Within PET-OMat-S (machine-learned potential), rhombohedral Ba₂Pd₆SiAs (R3̄m, rhombohedral) is found to have a cell volume V (hexagonal axes) of 657.6 Å³ and a number of formula units Z of 3.